La2YbNiPt2Pb3 in Amm2 by r2SCAN meta-GGA → calculated electronic band gap Eg with SOC included 0.00 eV
Au3Sr6Ba in P21/m, #11 by r2SCAN meta-GGA → calculated electronic band gap Eg with SOC included 0.00 eV
Pt2MnHf8 in C2/m, #12 by r2SCAN meta-GGA → calculated electronic band gap Eg with SOC included 0.00 eV
Ta3La8PbO21 in C2/m, #12 by r2SCANh → calculated electronic band gap Eg with SOC included 2.33 eV, D_calc 7.40 g cm⁻³, energy above the convex hull of competing phases 28 meV atom⁻¹